With DFT (r2SCAN), we obtain for Ca2IrPdAl4 in Amm2 an imaginary part of the dielectric constant due to interband transitions at 0.5 eV of 65, an imaginary part of the dielectric constant due to interband transitions at 0.75 eV of 39, an imaginary part of the dielectric constant due to interband transitions at 1 eV of 25, an imaginary part of the dielectric constant due to interband transitions at 1.25 eV of 23, an imaginary part of the dielectric constant due to interband transitions at 1.5 eV of 19 and an imaginary part of the dielectric constant due to interband transitions at 2 eV of 8.4. Calculations on Y4TeSe3 in P63/mmc with r²SCAN+rVV10 yield an imaginary part of the dielectric constant due to interband transitions at 3 eV of 2.6 and an imaginary part of the dielectric constant due to interband transitions at 5 eV of 7.0. Calculations on BaSrAuGe2Si in Fmmm with DFT (r2SCAN) yield an imaginary part of the dielectric constant due to interband transitions at 3 eV of 11 and an imaginary part of the dielectric constant due to interband transitions at 5 eV of 7.6. Calculations on Zn8Rh4Ca in I4/mmm, #139 with DFT (r2SCAN) yield an imaginary part of the dielectric constant due to interband transitions at 0.5 eV of 48, an imaginary part of the dielectric constant due to interband transitions at 0.75 eV of 32, an imaginary part of the dielectric constant due to interband transitions at 1 eV of 21, an imaginary part of the dielectric constant due to interband transitions at 1.25 eV of 15, an imaginary part of the dielectric constant due to interband transitions at 1.5 eV of 11 and an imaginary part of the dielectric constant due to interband transitions at 2 eV of 10. Calculations on La2Pt5Ga3 in Ibam with DFT (r2SCAN) yield an imaginary part of the dielectric constant due to interband transitions at 0.5 eV of 96, an imaginary part of the dielectric constant due to interband transitions at 0.75 eV of 53, an imaginary part of the dielectric constant due to interband transitions at 1 eV of 39, an imaginary part of the dielectric constant due to interband transitions at 1.25 eV of 30, an imaginary part of the dielectric constant due to interband transitions at 1.5 eV of 23 and an imaginary part of the dielectric constant due to interband transitions at 2 eV of 13. With r²SCAN+rVV10, we obtain for La6CTe5 in C2/m, #12 an imaginary part of the dielectric constant due to interband transitions at 3 eV of 5.0 and an imaginary part of the dielectric constant due to interband transitions at 5 eV of 9.7. With DFT (r2SCAN), we obtain for InAuBa2 in P4/mmm, #123 an imaginary part of the dielectric constant due to interband transitions at 3 eV of 4.5 and an imaginary part of the dielectric constant due to interband transitions at 5 eV of 4.6. With DFT (r2SCAN), we obtain for SrRu4As12 in Im-3 an imaginary part of the dielectric constant due to interband transitions at 0.5 eV of 39, an imaginary part of the dielectric constant due to interband transitions at 0.75 eV of 23, an imaginary part of the dielectric constant due to interband transitions at 1 eV of 10, an imaginary part of the dielectric constant due to interband transitions at 1.25 eV of 9.5, an imaginary part of the dielectric constant due to interband transitions at 1.5 eV of 7.0 and an imaginary part of the dielectric constant due to interband transitions at 2 eV of 6.0. With DFT (r2SCAN), we obtain for Ti4AuN2S in P-6m2, #187 an imaginary part of the dielectric constant due to interband transitions at 0.5 eV of 38, an imaginary part of the dielectric constant due to interband transitions at 0.75 eV of 65, an imaginary part of the dielectric constant due to interband transitions at 1 eV of 44, an imaginary part of the dielectric constant due to interband transitions at 1.25 eV of 35, an imaginary part of the dielectric constant due to interband transitions at 1.5 eV of 28 and an imaginary part of the dielectric constant due to interband transitions at 2 eV of 20. With DFT (r2SCAN), we obtain for Al4AgPt3Y2 in P-4m2, #115 an imaginary part of the dielectric constant due to interband transitions at 3 eV of 5.4 and an imaginary part of the dielectric constant due to interband transitions at 5 eV of 7.7. Calculations on Co2Al2Si in P-3m1 with DFT (r2SCAN) yield an imaginary part of the dielectric constant due to interband transitions at 0.5 eV of 27, an imaginary part of the dielectric constant due to interband transitions at 0.75 eV of 21, an imaginary part of the dielectric constant due to interband transitions at 1 eV of 11, an imaginary part of the dielectric constant due to interband transitions at 1.25 eV of 11, an imaginary part of the dielectric constant due to interband transitions at 1.5 eV of 14 and an imaginary part of the dielectric constant due to interband transitions at 2 eV of 11. With DFT (r2SCAN), we obtain for ordered Sr0.5Ca0.5Au2Zn in R-3m, #166 an imaginary part of the dielectric constant due to interband transitions at 0.5 eV of 38, an imaginary part of the dielectric constant due to interband transitions at 0.75 eV of 40, an imaginary part of the dielectric constant due to interband transitions at 1 eV of 23, an imaginary part of the dielectric constant due to interband transitions at 1.25 eV of 15, an imaginary part of the dielectric constant due to interband transitions at 1.5 eV of 16 and an imaginary part of the dielectric constant due to interband transitions at 2 eV of 8.4. Calculations on Y8As4PS3 in R-3m with DFT (r2SCAN) yield an imaginary part of the dielectric constant due to interband transitions at 0.5 eV of 2.5, an imaginary part of the dielectric constant due to interband transitions at 0.75 eV of 0.99, an imaginary part of the dielectric constant due to interband transitions at 1 eV of 0.54, an imaginary part of the dielectric constant due to interband transitions at 1.25 eV of 0.37, an imaginary part of the dielectric constant due to interband transitions at 1.5 eV of 0.33 and an imaginary part of the dielectric constant due to interband transitions at 2 eV of 2.9. Calculations on Ga5Mo in R-3c, #167 with DFT (r2SCAN) yield an imaginary part of the dielectric constant due to interband transitions at 0.5 eV of 6.0, an imaginary part of the dielectric constant due to interband transitions at 0.75 eV of 30, an imaginary part of the dielectric constant due to interband transitions at 1 eV of 46, an imaginary part of the dielectric constant due to interband transitions at 1.25 eV of 30, an imaginary part of the dielectric constant due to interband transitions at 1.5 eV of 23 and an imaginary part of the dielectric constant due to interband transitions at 2 eV of 25. Calculations on AgCu5Sc6 in Cmmm, #65 with DFT (r2SCAN) yield an imaginary part of the dielectric constant due to interband transitions at 0.5 eV of 85, an imaginary part of the dielectric constant due to interband transitions at 0.75 eV of 27, an imaginary part of the dielectric constant due to interband transitions at 1 eV of 10, an imaginary part of the dielectric constant due to interband transitions at 1.25 eV of 7.1, an imaginary part of the dielectric constant due to interband transitions at 1.5 eV of 6.3 and an imaginary part of the dielectric constant due to interband transitions at 2 eV of 6.6. With DFT (r2SCAN), we obtain for ordered BaIn3.5Ga0.5 in P-4m2, #115 an imaginary part of the dielectric constant due to interband transitions at 0.5 eV of 52, an imaginary part of the dielectric constant due to interband transitions at 0.75 eV of 29, an imaginary part of the dielectric constant due to interband transitions at 1 eV of 24, an imaginary part of the dielectric constant due to interband transitions at 1.25 eV of 27, an imaginary part of the dielectric constant due to interband transitions at 1.5 eV of 27 and an imaginary part of the dielectric constant due to interband transitions at 2 eV of 25. Calculations on W3Al4Ge2 in C2 with DFT (r2SCAN) yield an imaginary part of the dielectric constant due to interband transitions at 0.5 eV of 25, an imaginary part of the dielectric constant due to interband transitions at 0.75 eV of 15, an imaginary part of the dielectric constant due to interband transitions at 1 eV of 18, an imaginary part of the dielectric constant due to interband transitions at 1.25 eV of 20, an imaginary part of the dielectric constant due to interband transitions at 1.5 eV of 17 and an imaginary part of the dielectric constant due to interband transitions at 2 eV of 17. Calculations on LaNi2Cu10 in Fmmm with DFT (r2SCAN) yield an imaginary part of the dielectric constant due to interband transitions at 0.5 eV of 101, an imaginary part of the dielectric constant due to interband transitions at 0.75 eV of 58, an imaginary part of the dielectric constant due to interband transitions at 1 eV of 43, an imaginary part of the dielectric constant due to interband transitions at 1.25 eV of 33, an imaginary part of the dielectric constant due to interband transitions at 1.5 eV of 26 and an imaginary part of the dielectric constant due to interband transitions at 2 eV of 18. Calculations on SnAg4Sc in P6/mmm, #191 with DFT (r2SCAN) yield an imaginary part of the dielectric constant due to interband transitions at 3 eV of 11 and an imaginary part of the dielectric constant due to interband transitions at 5 eV of 5.5. Calculations on SnMg2ScC in P4/mmm, #123 with DFT (r2SCAN) yield an imaginary part of the dielectric constant due to interband transitions at 3 eV of 11 and an imaginary part of the dielectric constant due to interband transitions at 5 eV of 9.4. With DFT (r2SCAN), we obtain for AlZr3B4 in Pmmm, #47 an imaginary part of the dielectric constant due to interband transitions at 0.5 eV of 34, an imaginary part of the dielectric constant due to interband transitions at 0.75 eV of 33, an imaginary part of the dielectric constant due to interband transitions at 1 eV of 35, an imaginary part of the dielectric constant due to interband transitions at 1.25 eV of 27, an imaginary part of the dielectric constant due to interband transitions at 1.5 eV of 23 and an imaginary part of the dielectric constant due to interband transitions at 2 eV of 20. With DFT (r2SCAN), we obtain for PdRhLaGe2 in P4/nmm, #129 an imaginary part of the dielectric constant due to interband transitions at 3 eV of 9.5 and an imaginary part of the dielectric constant due to interband transitions at 5 eV of 7.8. With DFT (r2SCAN), we obtain for Ni5MgAs2 in Immm, #71 an imaginary part of the dielectric constant due to interband transitions at 3 eV of 10 and an imaginary part of the dielectric constant due to interband transitions at 5 eV of 6.2. Calculations on Ga5CoTm in P4/mmm, #123 with DFT (r2SCAN) yield an imaginary part of the dielectric constant due to interband transitions at 3 eV of 23 and an imaginary part of the dielectric constant due to interband transitions at 5 eV of 8.0. Calculations on ZnMg2 in Pnma, #62 with DFT (r2SCAN) yield an imaginary part of the dielectric constant due to interband transitions at 3 eV of 5.2 and an imaginary part of the dielectric constant due to interband transitions at 5 eV of 1.0. Calculations on MoTe2 in C2/m, #12 with r²SCAN+rVV10 yield an imaginary part of the dielectric constant due to interband transitions at 0.5 eV of 12, an imaginary part of the dielectric constant due to interband transitions at 0.75 eV of 11, an imaginary part of the dielectric constant due to interband transitions at 1 eV of 10, an imaginary part of the dielectric constant due to interband transitions at 1.25 eV of 9.6, an imaginary part of the dielectric constant due to interband transitions at 1.5 eV of 8.0 and an imaginary part of the dielectric constant due to interband transitions at 2 eV of 9.8. Calculations on Ag2Zn in I4/mmm with DFT (r2SCAN) yield an imaginary part of the dielectric constant due to interband transitions at 0.5 eV of 15, an imaginary part of the dielectric constant due to interband transitions at 0.75 eV of 30, an imaginary part of the dielectric constant due to interband transitions at 1 eV of 26, an imaginary part of the dielectric constant due to interband transitions at 1.25 eV of 10, an imaginary part of the dielectric constant due to interband transitions at 1.5 eV of 4.6 and an imaginary part of the dielectric constant due to interband transitions at 2 eV of 1.5. Calculations on ZnAg2Y3 in P4/mmm, #123 with DFT (r2SCAN) yield an imaginary part of the dielectric constant due to interband transitions at 0.5 eV of 78, an imaginary part of the dielectric constant due to interband transitions at 0.75 eV of 53, an imaginary part of the dielectric constant due to interband transitions at 1 eV of 29, an imaginary part of the dielectric constant due to interband transitions at 1.25 eV of 16, an imaginary part of the dielectric constant due to interband transitions at 1.5 eV of 12 and an imaginary part of the dielectric constant due to interband transitions at 2 eV of 11. With DFT (r2SCAN), we obtain for Pd2PtAu in R-3m an imaginary part of the dielectric constant due to interband transitions at 0.5 eV of 118, an imaginary part of the dielectric constant due to interband transitions at 0.75 eV of 61, an imaginary part of the dielectric constant due to interband transitions at 1 eV of 37, an imaginary part of the dielectric constant due to interband transitions at 1.25 eV of 33, an imaginary part of the dielectric constant due to interband transitions at 1.5 eV of 29 and an imaginary part of the dielectric constant due to interband transitions at 2 eV of 19. With DFT (r2SCAN), we obtain for AuAgMg6 in P-6m2, #187 an imaginary part of the dielectric constant due to interband transitions at 3 eV of 7.8 and an imaginary part of the dielectric constant due to interband transitions at 5 eV of 1.6. Calculations on Rh2Ac2I in P-6m2, #187 with r²SCAN+rVV10 yield an imaginary part of the dielectric constant due to interband transitions at 3 eV of 12 and an imaginary part of the dielectric constant due to interband transitions at 5 eV of 6.3. Calculations on AuGeTe in Pca21, #29 with DFT (r2SCAN) yield an imaginary part of the dielectric constant due to interband transitions at 0.5 eV of 59, an imaginary part of the dielectric constant due to interband transitions at 0.75 eV of 35, an imaginary part of the dielectric constant due to interband transitions at 1 eV of 16, an imaginary part of the dielectric constant due to interband transitions at 1.25 eV of 25, an imaginary part of the dielectric constant due to interband transitions at 1.5 eV of 33 and an imaginary part of the dielectric constant due to interband transitions at 2 eV of 26.